crystal & symmetry & functional & result & measured \\
\hline
SrIrVO6 & C2 & r²SCAN & formation energy relative to the convex hull 115 meV per atom; E$_{coh}$ 5.46 eV per atom; crystallographic density D$_x$ 5.93 g/cc; formation energy with SOC -2.068 eV per atom & - \\
α-manganese(II) orthosilicate & - & r2SCAN+U & formation energy relative to the convex hull 0.0 meV per atom; crystallographic density D$_x$ 4.12 g/cc & density = 4.1 g/cm³ (tephroite) \\
BaB2Se6 & Cmce & r²SCAN & formation energy relative to the convex hull 4 meV per atom; E$_{coh}$ 3.98 eV per atom; crystallographic density D$_x$ 4.55 g/cc & - \\
triclinic C$_{13}$H$_{11}$Br$_2$NO & P$\bar{1}$ & r2SCAN+rVV10 & formation energy relative to the convex hull 209 meV per atom; E$_{coh}$ 4.99 eV per atom; crystallographic density D$_x$ 1.98 g/cc & - \\
orthorhombic MoNbBa$_2$N$_5$ & Cmc2$_1$ & r²SCAN & formation energy relative to the convex hull 40 meV per atom; E$_{coh}$ 5.44 eV per atom; crystallographic density D$_x$ 5.87 g/cc & - \\
orthorhombic InPbI$_2$Cl & Cmcm & r2SCAN+rVV10 & formation energy relative to the convex hull 35 meV per atom; E$_{coh}$ 2.83 eV per atom; crystallographic density D$_x$ 5.52 g/cc; formation energy with SOC -0.777 eV per atom & - \\
tetragonal Mn$_2$GeTe$_2$F$_2$ & P$\bar{4}$m2 & r²SCAN & formation energy relative to the convex hull 260 meV per atom; E$_{coh}$ 3.55 eV per atom; crystallographic density D$_x$ 5.58 g/cc; formation energy with SOC -1.168 eV per atom & - \\
monoclinic URb$_2$O$_2$Cl$_4$ & C2/m & r2SCAN+rVV10 & formation energy relative to the convex hull 0.0 meV per atom; E$_{coh}$ 4.62 eV per atom; crystallographic density D$_x$ 4.18 g/cc; formation energy with SOC -2.566 eV per atom & - \\
C22H34Cu2I2O4S4 & C2/m & r2SCAN+rVV10 & formation energy relative to the convex hull 147 meV per atom; E$_{coh}$ 4.36 eV per atom; crystallographic density D$_x$ 2.13 g/cc; formation energy with SOC -0.187 eV per atom & - \\
triclinic C$_5$H$_{11}$N$_2$O$_5$P & P$\bar{1}$ & r2SCAN+rVV10 & formation energy relative to the convex hull 112 meV per atom; E$_{coh}$ 4.57 eV per atom; crystallographic density D$_x$ 1.63 g/cc & - \\
triclinic BaCuS$_2$O$_8$ & P$\bar{1}$ & r2SCAN+U & formation energy relative to the convex hull 27 meV per atom; crystallographic density D$_x$ 4.27 g/cc & - \\
C4H26B14N4O26 & P-1 & r2SCAN+rVV10 & formation energy relative to the convex hull 33 meV per atom; E$_{coh}$ 5.24 eV per atom; crystallographic density D$_x$ 1.81 g/cc & - \\
rhombohedral ordered Cs$_3$OBr$_{0.5}$Cl$_{0.5}$ & R3 & r2SCAN+rVV10 & formation energy relative to the convex hull 73 meV per atom; E$_{coh}$ 2.87 eV per atom; crystallographic density D$_x$ 4.37 g/cc & - \\
Co1 Na3 O3 & P$\bar{1}$, #2 & r2SCAN+U & formation energy relative to the convex hull 0.0 meV per atom; crystallographic density D$_x$ 3.07 g/cc & - \\
tetragonal PdPbF$_4$ & I4/mcm & r²SCAN & formation energy relative to the convex hull 0.0 meV per atom; E$_{coh}$ 3.73 eV per atom; crystallographic density D$_x$ 6.90 g/cc; formation energy with SOC -1.932 eV per atom & density = 6.92 g/cm³ (KBrF4 type, X-ray) \\
monoclinic BiAtBr$_4$ & C2/c & r2SCAN+rVV10 & formation energy relative to the convex hull 51 meV per atom; crystallographic density D$_x$ 5.18 g/cc; formation energy with SOC -0.492 eV per atom & - \\
Cs2TiO2S & Cmcm & r²SCAN & formation energy relative to the convex hull 0.0 meV per atom; E$_{coh}$ 4.79 eV per atom; crystallographic density D$_x$ 4.50 g/cc & - \\
hexagonal Mn$_4$Sr$_3$RaO$_{12}$ & P$\bar{6}$m2 & r2SCAN+U & formation energy relative to the convex hull 41 meV per atom; crystallographic density D$_x$ 6.15 g/cc; formation energy with SOC -2.494 eV per atom & - \\
rhombohedral OsNiF$_6$ & R$\bar{3}$ & r2SCAN+U & formation energy relative to the convex hull 8 meV per atom; crystallographic density D$_x$ 6.13 g/cc; formation energy with SOC -2.045 eV per atom & - \\
triclinic ordered Rb$_{0.5}$K$_{0.5}$FeBr$_4$ & P$\bar{1}$ & r2SCAN+U+rVV10 & formation energy relative to the convex hull 31 meV per atom; crystallographic density D$_x$ 3.37 g/cc & - \\
monoclinic Ag$_2$Ge$_3$Te$_4$ & C2/m & r2SCAN+rVV10 & formation energy relative to the convex hull 101 meV per atom; E$_{coh}$ 3.14 eV per atom; crystallographic density D$_x$ 6.58 g/cc; formation energy with SOC 0.036 eV per atom & - \\
tetragonal FeNa$_4$H$_6$ & P4/mnc & r²SCAN & formation energy relative to the convex hull 27 meV per atom; E$_{coh}$ 2.30 eV per atom; crystallographic density D$_x$ 1.88 g/cc & - \\
orthorhombic PdCoZnO$_4$ & Imma & r²SCAN & formation energy relative to the convex hull 101 meV per atom; E$_{coh}$ 4.18 eV per atom; crystallographic density D$_x$ 6.67 g/cc & - \\
vendidaite (Al$_2$(SO$_4$)(OH)$_3$Cl·6H$_2$O) & - & r2SCAN+rVV10 & formation energy relative to the convex hull 0.0 meV per atom; E$_{coh}$ 4.13 eV per atom; crystallographic density D$_x$ 2.02 g/cc & - \\
monoclinic MnTl$_2$Cs$_2$Cl$_6$ & C2/m & r2SCAN+U+rVV10 & formation energy relative to the convex hull 90 meV per atom; crystallographic density D$_x$ 4.26 g/cc; formation energy with SOC -1.618 eV per atom & - \\
monoclinic RbInSe$_2$ (rubidium indium diselenide) & C2/c & r2SCAN+rVV10 & formation energy relative to the convex hull 0.0 meV per atom; E$_{coh}$ 3.34 eV per atom; crystallographic density D$_x$ 4.49 g/cc & - \\
triclinic VSn$_2$InCl$_8$ & P$\bar{1}$ & r2SCAN+U+rVV10 & formation energy relative to the convex hull 86 meV per atom; crystallographic density D$_x$ 3.58 g/cc; formation energy with SOC -1.201 eV per atom & - \\
Tl2Ni2TeO6 & C2/m & r2SCAN+U & formation energy relative to the convex hull 15 meV per atom; crystallographic density D$_x$ 7.84 g/cc; formation energy with SOC -1.105 eV per atom & - \\
orthorhombic AuLa$_4$O$_4$I$_3$ & Amm2 & r2SCAN+rVV10 & formation energy relative to the convex hull 41 meV per atom; E$_{coh}$ 5.93 eV per atom; crystallographic density D$_x$ 6.86 g/cc; formation energy with SOC -2.873 eV per atom & - \\
trigonal Al$_3$YCl$_{12}$ & P3$_1$12 & r2SCAN+rVV10 & formation energy relative to the convex hull 39 meV per atom; E$_{coh}$ 3.99 eV per atom; crystallographic density D$_x$ 2.09 g/cc & - \\
triclinic FrHS$_2$O$_7$ & P$\bar{1}$ & r²SCAN & formation energy relative to the convex hull 0.0 meV per atom; crystallographic density D$_x$ 3.60 g/cc; formation energy with SOC -1.505 eV per atom & - \\
mixed-valence perovskite AuCsI$_3$ & - & r2SCAN+rVV10 & formation energy relative to the convex hull 0.0 meV per atom; E$_{coh}$ 2.61 eV per atom; crystallographic density D$_x$ 5.83 g/cc; formation energy with SOC -0.804 eV per atom & - \\